- monoclinic WPd2Pt2 (C2/m): r²SCAN volume 15 Å³/atom
- CuAs (P63/mmc): r²SCAN bulk modulus 114 GPa
- hexagonal close-packed Pb: r²SCAN permittivity at 633 nm (ε1) -13, permittivity at 633 nm (ε2) 26
- cubic Gd3ZnO (Pm-3m): r²SCAN shear modulus 48.0 GPa, Young's modulus 120 GPa, Poisson ratio 0.25, density 8.43 g/cm³, hydrostatic bulk modulus 79.5 GPa, universal anisotropy index 0.10
- monoclinic C10H6O6 (C2/c), under 3 GPa pressure: HSE06+D3(BJ) lowest optical phonon at the zone centre (negative if imaginary) 71.84 cm⁻¹
- tetragonal Hg2SiS4 (I-42m): GGA-PBEsol elastic constant C13 32.19 GPa, elastic constant C33 50.94 GPa, elastic constant C44 23.68 GPa, Poisson's ratio (Hill average) 0.316, longitudinal speed of sound in a polycrystal 3.161 km/s, transverse speed of sound in a polycrystal 1.640 km/s
- tetragonal HfRu2Ti (P4/mmm): GGA-PBEsol resistivity times mean free path, ρλ (along c) 16.28 10⁻¹⁶ Ω m²
- monoclinic Sc2OCl3 (C2/m): r2SCAN+rVV10 field gradient Vzz (O) 1.14 ×10²¹ V/m², field gradient's asymmetry (O) 0.35, quadrupole coupling size (O) 0.704 MHz, highest NQR line (O) 0.206 MHz
- triclinic AgCu2RuF8 (P-1): r²SCAN computed least direct gap 0.15 eV
- FeSi-type OsSi, free holes: HSE06 + SOC Seebeck coefficient at 600 K (doping 1e+18 per cm³) 612 μV/K, Seebeck coefficient at 600 K (doping 1e+19 per cm³) 458 μV/K, Seebeck coefficient at 600 K (doping 1e+20 per cm³) 265 μV/K, Seebeck coefficient at 600 K (doping 1e+21 per cm³) 98 μV/K
- orthorhombic Ga2Al3As5 (Imm2): PET-OMAD-S (machine-learned potential) bulk modulus 66 GPa
- tetragonal YRhAu2 (I4/mmm), (100) slab, thickness t = 4.0 Å: r²SCAN mean distance to the nearest neighbour 2.731 Å, distance between the film's outermost nuclei 2.439 Å, shortest distance between two atoms 2.629 Å
- PbHf0.75Sn0.25O3/La0.5Y0.5ScO3 grown on LaScO3(001): a dielectric-dependent hybrid + SOC hole barrier from the first layer into the second 0.632 eV, computed first layer's gap 3.54 eV, computed second layer's gap 6.18 eV
- Sb58Te13Se29 glass (at.%): r2SCAN+rVV10 (remark: a learned potential made the glass) density 5.721 g/cm³, Young's modulus 22.888 GPa, mean coordination 2.767, mean bond length 2.794 Å, formation energy -0.036 eV/atom
- rhombohedral GeSnO3 (R3m): GGA-PBEsol shear modulus (Hill average) 49.38 GPa, Young's modulus (Hill average) 129.1 GPa, elastic constant C11 221.5 GPa, elastic constant C12 119.8 GPa, elastic constant C13 61.38 GPa
- Mg8CuAg2 (C2/m): r²SCAN field gradient Vzz (Cu) 1.65 ×10²¹ V/m², field gradient's asymmetry (Cu) 0.53, quadrupole coupling size (Cu) 8.76 MHz, highest NQR line (Cu) 4.58 MHz, field gradient Vzz (Ag) 2.65 ×10²¹ V/m², field gradient's asymmetry (Ag) 0.69